{"formula": "MoS6Se2W3", "sg": "P3m1", "xc": "r2SCAN+rVV10", "distance to the convex hull [meV atom⁻¹]": 26, "E_coh [eV/atom]": 5.44, "ρ [g/cm³]": 7.38, "heat of formation with spin-orbit effects included [eV/atom]": -0.831}